Formula & Symmetry & Method & Remark & Result \\
\hline
Cs2CuScBr6 & Fm-3m & r2SCAN+rVV10 & - & cell volume 1206 Å³; number of atoms in the cell 40 \\
Cr₂Rh₉W & P3̄m1 & HISS & doubtful: the cell isn't fully relaxed & volume of the unit cell 163.8 Å³; number of atoms in the cell 12 \\
B4NP2As & P3m1 & SCAN & - & unit cell volume (Z = 1) 85.75 Å³ \\
AsMgPd₅ & P4/mmm & r2SCAN-L & - & cell volume (7 atoms) 112.6 Å³ \\
CoLi₅O₄ & Pmmn & DFT-r2SCAN & - & conventional cell volume 189.8 Å³; number of atoms in the cell 20 \\
AsKMg & P4/nmm & DFT-PBEsol & - & cell volume (6 atoms) 158.5 Å³ \\
MgSe₄SiTl₂ & I4̄2m & AM05 & - & conventional cell volume 428.6 Å³; number of atoms in the cell 16; volume per atom 26.79 Å³ \\
cubic Laves phase lanthanum dialuminide & - & r2SCANh & - & unit cell volume (Z = 8) 536.6 Å³ \\
AsBa₂I & R3̄m & r2SCAN+rVV10 & - & cell volume (hexagonal axes) 495.0 Å³; number of formula units Z 3; volume per atom 41.25 Å³ \\
Ge₂Ni₄PdPt₃Ti₂ & I4mm & MACE-MPA-0 (machine-learned potential) & - & unit cell volume (Z = 2) 342.5 Å³ \\
BaCuP & P2₁3 & r2SCAN+rVV10 & - & unit cell volume 272.0 Å³; number of formula units Z 4; volume per atom 22.67 Å³ \\
CsBiSb & C2/m & r2SCAN+rVV10 & - & unit-cell volume (Z = 4) 539.8 Å³; volume per atom 44.98 Å³ \\
Mo2Ru & I4/mmm & revTPSS & - & unit cell volume (6 atoms) 90.24 Å³ \\
Cu₂Pd₃ & I4/mmm & DFT-r2SCAN & - & conventional cell volume (Z = 2) 135.9 Å³ \\
FeCoPtNi & Pmmm & SevenNet-l3i5 (machine-learned potential) & - & unit-cell volume 49.03 Å³; number of atoms in the cell 4 \\
SiC & Pbam & HSEsol & - & unit cell volume 165.9 Å³; number of atoms in the cell 16 \\
Cl₆MgSn & R3̄ & DFT-r2SCAN & - & conventional cell volume (hexagonal axes, 24 atoms) 571.3 Å³; volume per atom 23.80 Å³ \\
hafnium monosilicide (HfSi) & F4̄3m & DFT-r2SCAN & - & unit-cell volume (8 atoms) 221.3 Å³ \\
AlCu₄Y & F4̄3m & DFT-PBEsol & - & unit-cell volume 346.1 Å³; number of formula units Z 4; volume per atom 14.42 Å³ \\
NaGaGeTe3 & Cmcm & r2SCAN+rVV10 & - & cell volume (24 atoms) 691.0 Å³; volume per atom 28.79 Å³ \\
CaCoLa₂O₆ & P2₁/c & r2SCAN+rVV10 & - & unit cell volume (20 atoms) 253.2 Å³; volume per atom 12.66 Å³ \\
ordered Mg₀.₅Cd₀.₅Be₂Te₃ & P3 & PET-OMat-S (machine-learned potential) & - & volume of the unit cell (12 atoms) 319.6 Å³; volume per atom 26.63 Å³ \\
AuI₄Rb₂ & Pbam & DFT-r2SCAN & - & volume of the unit cell (28 atoms) 1281 Å³; volume per atom 45.75 Å³ \\
In₅O₁₄Sc₃Ta & P321 & DFT-PBEsol & - & conventional cell volume (Z = 1) 298.8 Å³ \\